Calculated properties

Q: What does optB86b-vdW give for Bi2 Ca1 Te4 (R-3m)?
A: The cell volume V (hexagonal axes) is 719.7 Å³ and the number of formula units Z is 3.

Task: estimate the SevenNet-l3i5 (machine-learned potential) result for diamond-cubic Ge (Fd-3m).
Answer: cell volume 190.0 Å³ and number of atoms in the cell 8

Q: What does HSEsol give for BaY2Se4 (Cm)?
A: The unit cell volume (14 atoms) is 441.1 Å³.

Task: estimate the r2SCAN meta-GGA result for Fe1 Mn1 Sn1 (P4/nmm).
Answer: cell volume V (6 atoms) 104.0 Å³

Q: What does r2SCAN meta-GGA give for F6 Ga2 Pd1 (Fm-3m)?
A: The volume of the conventional unit cell (36 atoms) is 551.7 Å³ and the volume per atom is 15.32 Å³.

Q: What does r2SCAN meta-GGA give for CsNaCd2As2 (P-3m1)?
A: The conventional cell volume (6 atoms) is 169.4 Å³.

Q: What does DFT (PBEsol) give for V15Cr (Cmmm)?
A: The volume of the conventional unit cell is 410.2 Å³ and the number of atoms in the cell is 32.

Q: What does PET-OMAD-S (machine-learned potential) give for Cl6 Cs3 In1 (R-3)?
A: The cell volume (hexagonal axes) is 1079 Å³ and the number of atoms in the cell is 30.